DFT results

CuAu-type CuInS₂ (-0.8% (001) biaxial strain) was studied in r2SCAN meta-GGA, where its median of the energy distribution of optical transitions equals 4.605 eV, its elastic strain energy equals 0.776 meV per atom and its mean biaxial stress (tension positive) equals -0.668 GPa. Within r2SCAN meta-GGA, HfZr₃O₈ in I-42m (+1.5% (100) biaxial strain) is found to have a median of the energy distribution of optical transitions of 8.704 eV, an elastic strain energy of 5.853 meV per atom and a mean biaxial stress (tension positive) of 5.717 GPa. CaO in P6₃mc was studied in GGA-PBEsol, where its median of the energy distribution of optical transitions equals 7.608 eV.